| formula | symmetry | method | remark | result | expt. |
|---|---|---|---|---|---|
| cerium sulfide iodide | Pbca | r2SCAN+rVV10 | - | theoretical density 5.36 g/cm3 | density = 5.31 g/cm³ (α, X-ray density) |
| In<sub>2</sub>TeS<sub>5</sub> | I-4 | r2SCAN+rVV10 | - | theoretical density 4.37 g/cm3; formation energy with respect to competing phases 55 meV atom⁻¹; cohesive energy 3.33 eV atom⁻¹ | - |
| Mn<sub>5</sub>Sn<sub>7</sub> | I4mm | DFT (r2SCAN) | - | theoretical density 7.20 g/cm3; formation energy with respect to competing phases 79 meV atom⁻¹; cohesive energy 3.21 eV atom⁻¹; total DOS at the Fermi energy 0.50 per eV per atom | - |
| Ba<sub>20</sub>Bi<sub>3</sub>Sc<sub>8</sub>O<sub>28</sub> | P4/mmm | DFT (r2SCAN) | - | theoretical density 5.73 g/cm3; formation energy with respect to competing phases 7 meV atom⁻¹; cohesive energy 5.70 eV atom⁻¹; total DOS at the Fermi energy 0.06 per eV per atom | - |
| NiPd<sub>7</sub>Te | Amm2 | DFT (r2SCAN) | - | theoretical density 10.66 g/cm3; formation energy with respect to competing phases 38 meV atom⁻¹; cohesive energy 4.07 eV atom⁻¹; total DOS at the Fermi energy 0.52 per eV per atom | - |
| Ti<sub>4</sub>SiB<sub>6</sub> | Cmmm | DFT (r2SCAN) | - | theoretical density 4.51 g/cm3; formation energy with respect to competing phases 121 meV atom⁻¹; cohesive energy 6.44 eV atom⁻¹; total DOS at the Fermi energy 0.34 per eV per atom | - |
| 59.2ZrO<sub>2</sub>·29.1HfO<sub>2</sub>·11.7La<sub>2</sub>O<sub>3</sub> glass | - | r2SCAN+rVV10 | a learned potential made the glass | density (d) 6.694 g/cm3; Young's modulus of elasticity 122.188 GPa; average coordination number of the cations 6.635; mean bond distance 2.216 Å; energy of formation -3.720 eV atom⁻¹ | - |
| C12H14N2 | P21 | r2SCAN+rVV10 | - | theoretical density 1.26 g/cm3 | - |
| TmFe2Si2 | I4/mmm | DFT (r2SCAN) | - | theoretical density 7.37 g/cm3; formation energy with respect to competing phases -44 meV atom⁻¹; total DOS at the Fermi energy 0.29 per eV per atom | - |
| CaPb<sub>3</sub> | Pm-3m | DFT (r2SCAN) | - | theoretical density 9.26 g/cm3; formation energy with respect to competing phases -49 meV atom⁻¹; cohesive energy 3.04 eV atom⁻¹; total DOS at the Fermi energy 0.26 per eV per atom | - |
| Ag<sub>3</sub>Au<sub>3</sub>TaNbS<sub>8</sub> | C222 | DFT (r2SCAN) | - | theoretical density 5.576 g/cm3; average nearest-neighbor distance 2.410 Å; unit-cell parameter a 11.79 Å; cell parameter along the b axis 12.20 Å; lattice constant c 5.985 Å; mean Ag–neighbor distance (4 nearest neighbors) 2.540 Å | - |
| ZrCuSiAs | P4/nmm | DFT (r2SCAN) | - | theoretical density 6.62 g/cm3; formation energy with respect to competing phases 14 meV atom⁻¹; cohesive energy 4.96 eV atom⁻¹; total DOS at the Fermi energy 0.15 per eV per atom | - |
| Si<sub>0.84</sub>Al<sub>0.16</sub>O<sub>1.42</sub>N<sub>0.333</sub> glass | - | a learned potential | - | mass per unit volume 2.475 g/cm3; number density of atoms 74.223 atoms/nm³; average coordination number of the cations 4.010 | - |
| ScRhIr<sub>2</sub> | P4/mmm | DFT (r2SCAN) | - | theoretical density 14.78 g/cm3; average nearest-neighbor distance 2.748 Å; unit-cell parameter a 3.886 Å; lattice constant c 3.962 Å; average of the 12 shortest interatomic distances from the Ir site 2.766 Å | - |
| Sn2PTeSe3 | C2 | DFT (r2SCAN) | - | theoretical density 5.277 g/cm3; average nearest-neighbor distance 2.640 Å; unit-cell parameter a 13.66 Å; cell parameter along the b axis 8.333 Å; lattice constant c 9.632 Å; interaxial angle β in the conventional cell 133.4 ° | - |
| Mn<sub>2</sub>Au<sub>3</sub>Si | P2<sub>1</sub>/m | DFT (r2SCAN) | - | theoretical density 11.90 g/cm3; formation energy with respect to competing phases 70 meV atom⁻¹; cohesive energy 3.78 eV atom⁻¹; total DOS at the Fermi energy 0.29 per eV per atom | - |